Calculated properties

Calculations on n-type conduction in orthorhombic SiS<sub>2</sub> with HSE06+SOC yield a maximum power factor divided by relaxation time at 300 K of 7.9 ×10¹⁰ W/(m K² s), a maximum power factor divided by relaxation time at 600 K of 20 ×10¹⁰ W/(m K² s) and a maximum power factor divided by relaxation time at 900 K of 33 ×10¹⁰ W/(m K² s).
Calculations on Pd<sub>6</sub>Fe<sub>2</sub>Cr (Fmmm) with r2SCAN+SOC yield a magnetic hardness parameter of 1.01, an upper bound on (BH)_max of 32 kJ/m³ and a spin contribution to the magnetization of 0.40 T.
Calculations on Bi<sub>2</sub>FeY<sub>6</sub> (P-62m) with PET-OMat-S (machine-learned potential) yield a volume per atom of 28.1 A^3/atom.
With r2SCAN+rVV10, we obtain for VCsSe<sub>2</sub>S (P-1) a theoretical band gap E<sub>g</sub> of 0.47 eV.
In the lab, PbSO3 (Pnma) shows a density of 6.468 g/cm³ and a formation enthalpy of -657 kJ/mol (298.15 K). With r2SCAN meta-GGA, we obtain for PbSO<sub>3</sub> (Pnma) a formation energy relative to the convex hull of 98 meV/atom, an atomization energy per atom of 4.26 eV per atom, a mass density of 6.43 g/cc and a SOC-corrected formation energy of -1.325 eV per atom.
Calculations on Al<sub>6</sub>CuLa (P4/mmm) with PET-MAD-S 1.6 (machine-learned potential) yield a lowest ω<sub>opt</sub>(Γ) (< 0 if imaginary) of 96.50 cm^-1.
With r2SCAN+SOC, we obtain for p-type carriers in C<sub>6</sub>H<sub>4</sub>N<sub>10</sub>S<sub>2</sub>Zn (C2/c) (remark: The undoped crystal's own electrons and holes change the coefficient by 10 μV/K or more up to 10¹⁸ per cm³ at 900 K, and the second set's often at heavier doping and lower temperature too. Those values hang on the gap, and on giving electrons and holes the same relaxation time. r2SCAN usually makes a gap too narrow. HSE06 gives these bands a gap of 2.39 eV; The holes are so heavy that they may hop rather than move in bands, which the calculation assumes) a maximum power factor divided by relaxation time at 300 K of 6.2 ×10¹⁰ W/(m K² s), a maximum power factor divided by relaxation time at 600 K of 7.6 ×10¹⁰ W/(m K² s) and a maximum power factor divided by relaxation time at 900 K of 7.0 ×10¹⁰ W/(m K² s).
With PBEsol+DMFT at 600 K with U = 4 eV and a fixed double counting, paramagnetic, we obtain for AlV<sub>7</sub>Ti<sub>4</sub> (P-3m1) (u: 4.0, double counting: fixed, bands: pbesol, kelvin: 600) a charge gap of the paramagnetic DMFT solution of 0.0 eV, a correlation-induced mass enhancement calculated with DMFT of 1.76, a γ per formula unit (DMFT) of 104.8 mJ/(mol K²), a max. long-lived local moment m<sub>z</sub> (DMFT, PM phase) of 1.35 Bohr magnetons and a maximum root-mean-square z component of the instantaneous local moment in DMFT of 2.32 Bohr magnetons.
With r2SCAN meta-GGA, we obtain for CaB<sub>2</sub>H<sub>8</sub> (P4<sub>2</sub>/m) a theoretical V(∂E<sub>g</sub>^dir/∂V) of -0.08 eV and a bulk modulus of 19.2 GPa.
With r2SCAN shifted to the HSE06 gap, we obtain for RaEuF5 (C2/c) a static index of refraction (electronic only) of 1.51, a high-frequency dielectric constant of 2.29, a real part of the complex refractive index at 589 nm of 1.52, a birefringence Δn at long wavelengths of 0.016, an optical birefringence at 589 nm of 0.016 and an Abbe no. of 110.
Calculations on S vacancy in Sr4SeS3 (C2/m) (site 2d at 0 0.5 0.5) with r2SCAN+rVV10 with HSE06 band edges (remark: further charges may be stable) yield a ZPL energy for electron capture by the +2 charge state of 1.75 eV and a mean phonon energy E<sub>ph</sub> for capture of an electron by the +2 charge state of 20 meV.
Calculations on nitrogen replacing sulfur in InLaGeS<sub>4</sub> (P2<sub>1</sub>) (Wyckoff site 2a, x = 0.01, y = 0.26, z = 0.78) with r2SCAN+rVV10 with HSE06 band edges yield an ε(+/−) − E<sub>v</sub> of 0.86 eV and an E<sub>c</sub> − ε(+/−) of 1.31 eV.